Formula, Symmetry, Case, Theory, Result
CdI2-type VTe2, -, "biaxial ε∥ = -4.5%, (0001) plane", HSE06+D3(BJ), lowest optical phonon at the zone centre (negative if imaginary) 42.28 cm⁻¹
Pd3Se, Cmcm, "(100)-oriented surface, 7.7 Å thick layer", r²SCAN, density of states within about 0.2 eV of the Fermi level 0.523 states/eV per atom
Cd2ZnS3, Imm2, "(100)-oriented surface, outermost layer Cd2ZnS3, subsurface Cd2ZnS3", r²SCAN, computed gap at face 1.77 eV
Cu9GaAl2, P4/mmm, -, r²SCAN, elastic constant (C11) 174 GPa; elastic constant (C12) 131 GPa; elastic constant (C13) 145 GPa; elastic constant (C33) 167 GPa; elastic constant (C44) 96.4 GPa; elastic constant (C66) 88.9 GPa